formula; space group; theory; solar absorptance α_s (opaque) [%]; daylight transmittance of a 10 nm film [%]; width of the hyperbolic frequency range [eV]; average interband ε₂ between 800 and 2500 nm
Nb2NiS5; Cmcm; r²SCAN+rVV10; 62; 35; 0.00; 8.6
Cs2Tl2Te2Se; C2/m; r²SCAN+rVV10; 65; 68; 0.70; 11
Ca₂Ge₂OSc₂; I4/mmm; DFT (r2SCAN); 59; 38; 0.00; 12
CGeSc₄Si; Cmcm; DFT (r2SCAN); 53; 25; 0.00; 19
ordered TiSe₀.₅S₁.₅; R-3m; r²SCAN+rVV10; 61; 42; 0.00; 9.6
BiCInY₄; Cmcm; DFT (r2SCAN); 55; 37; 0.00; 22
In₂La₂Sn; C2/m; DFT (r2SCAN); 46; 24; 0.00; 34
PtSe₆Ti₂; C2/m; r²SCAN+rVV10; 60; 40; 0.00; 13